1. Mg₃Pd₅Cu (I4mm, tetragonal): r²SCAN ρ_calc 8.26 g/cm3, energy above the convex hull of competing phases 31 meV atom⁻¹, cohesive energy (E_coh) 3.82 eV/atom, total DOS at the Fermi energy 0.26 per eV per atom
2. C40 TiSi₂: r²SCAN titanium electric field gradient (Vzz) 0.99 ×10²¹ V/m², Ti-site field-gradient asymmetry parameter 0.81, Ti quadrupolar coupling magnitude 5.89 MHz, highest ν_NQR(Ti) 1.17 MHz, silicon electric field gradient (Vzz) -2.38 ×10²¹ V/m², Si-site field-gradient asymmetry parameter 0.38
3. Na3Si3N5 (P-1): HSE06 calculated energy band gap 4.29 eV
4. 2H-AlN, Be_Al–Ge_Al center: PBE0 donor level (1+/0) above Ev 0.83 eV, transition level (0/2-) above Ev 5.58 eV